Computed values

At the r²SCAN+rVV10 level, orthorhombic K<sub>2</sub>PdTeSe (Imm2) shows an electron effective mass of 0.50 m0.